First-principles data

| Crystal | Method | Remark | n-type Schottky barrier height [eV] | p-type Schottky barrier height [eV] |
|---|---|---|---|---|
| cubic NbN (100) contact on tetragonal HgCdTe2 (001) [zincblende (100)] | r2SCAN+rVV10 with HSE06 band edges | this method failed a lab check: a barrier's change between two metals on one substrate | -0.415 | 0.847 |